DFT-r2SCAN predicts that Ni2AlSi3 [C2221] has a reflectance dip wavelength of 660 nm and a dip reflectance of 44 %.

r²SCAN+rVV10 gives Sn$_2$Y$_6$TeSe$_3$ [C2/m, #12] a worst-axis resistivity scaling figure of merit ρ$_0$ × λ of 32.5 ×10⁻¹⁶ Ω m².